DFT results

Compound; Space group; Theory; Remark; Result
CrCoRu₂; P4/mmm, no. 123; r²SCAN; -; cell volume V (4 atoms) 51.16 Å³
chalcopyrite MgSnP₂; -; r²SCAN; -; "unit cell volume 400.3 Å³; number of atoms in the cell 16"
LiPtIn₂; Fm3̄m, no. 225; r2SCAN+rVV10; -; "cell volume (16 atoms) 276.3 Å³; volume per atom 17.27 Å³"
Ga₃PAsBi; Imm2, no. 44; r²SCAN; -; "cell volume 295.5 Å³; number of atoms in the cell 12"
Ca₅(BO₃)₃F; Cm, no. 8; rVV10; -; cell volume V (36 atoms) 458.6 Å³
SnMgSiGeN4; Cm; PET-OMAD-S (machine-learned potential); -; unit cell volume (16 atoms) 201.4 Å³
Ba₄Tl₃InBi₃As; Cm, no. 8; MACE-MPA-0+D3(BJ) (machine-learned potential); -; conventional cell volume (Z = 2) 896.6 Å³
Al₂AsP; P4̄m2, no. 115; GGA-PBEsol; -; "unit cell volume (4 atoms) 86.49 Å³; volume per atom 21.62 Å³"
KSbO3-type La₃Ir₃O₁₁; -; r²SCAN; -; "unit cell volume 857.5 Å³; number of atoms in the cell 68"
Mg₂CdZnO₄; P3m1, no. 156; PET-OMat-S (machine-learned potential); -; cell volume (8 atoms) 107.3 Å³
C₉H₇NO₄; P2₁, no. 4; r2SCAN+rVV10; -; "unit-cell volume 391.4 Å³; number of atoms in the cell 42"
CdLaSn; P6₃/mmc, no. 194; SevenNet-0 (machine-learned potential); -; conventional cell volume (6 atoms) 173.7 Å³
Ag₄In₄Se₅S₃; P1, no. 1; HSE; -; "unit cell volume (16 atoms) 430.9 Å³; volume per atom 26.93 Å³"
In₃Al₃NSb₅; Pm, no. 6; GGA-PBEsol; -; "cell volume V 329.0 Å³; number of formula units Z 1"
Co3Pb; Cmcm; r²SCAN; doubtful: it relaxed to a cell whose proportions differ from the given one's by over 8%; unit-cell volume (16 atoms) 237.3 Å³
Y₂Zr₂N₃; C2/m, no. 12; r²SCAN; -; cell volume (14 atoms) 216.9 Å³